First-principles data

| compound | space group | system | method | remark | result |
|---|---|---|---|---|---|
| Ba₂AgScO₄ | P4/mmm, #123 | - | DFT-r2SCAN | - | energy above the ground-state hull 0.0 meV atom⁻¹; E_coh per atom 5.51 eV atom⁻¹; density 5.71 g/cm^3 |
| Rb₂MnMoN₄ | C2, #5 | - | DFT-r2SCAN | - | Mo magnetic moment 0.13 μ_B |
| CsSeO₄ | P1̄, #2 | - | DFT-PBEsol | - | frequency of the lowest Γ-point optical mode (negative values denote imaginary frequencies) 33.96 cm⁻¹; relative permittivity εr (electronic contribution, averaged over directions) 2.601; directionally averaged long-wavelength refractive index 1.613 |
| MgZnSi2As4 | I-4 | at 600 K | DFT-r2SCAN | - | third-order force as a percentage of the second-order force for classical thermal displacements 23; percentage contribution of four-phonon processes to the scattering of heat-carrying phonons 18; coherence contribution to lattice thermal conductivity in percent 2 |
| Gd3BiO3 | C2/m | at 300 K | DFT-r2SCAN | - | phonon frequency below which 50% of the heat is carried 43 cm⁻¹; phonon frequency below which 90% of the heat is carried 128 cm⁻¹ |
| CoTaTe₂(100) surface | P2₁/c, #14 | - | RPBE | - | DFT (RPBE) adsorption energy for H* 0.36 eV |
| Ba₄Pd | I4/mmm, #139 | - | r²SCAN+rVV10 | - | optical reflectivity R at 450 nm 43 %; optical reflectivity R at 550 nm 53 %; optical reflectivity R at 633 nm 57 %; optical reflectivity R at 650 nm 57 % |
| LiSnSbCl₆ | P312, #149 | - | r²SCAN+rVV10 | - | abs(CQ) for Cl 22.0 MHz; max. NQR freq. (Cl) 11.8 MHz |
| ordered In₀.₂₅Al₀.₇₅As₀.₅Sb₀.₅ | P3m1, #156 | - | DFT-PBEsol | - | formation enthalpy -0.2 eV atom⁻¹ |
| delafossite CuAlO₂ | R3̄m, #166 | -1% biaxial strain in the (11-20) plane | DFT-PBEsol | - | computed energy band gap 2.1 eV |
| MgNiAl3 | P21/m | - | DFT-r2SCAN | - | product of resistivity and electron mean free path along the least favourable axis 16.3 ×10⁻¹⁶ Ω m² |
| Rh₆Al₆SiGe₂ | R3̄, #148 | - | MS0 | doubtful: it includes the strain energy of another functional's geometry | formation enthalpy -0.8 eV atom⁻¹ |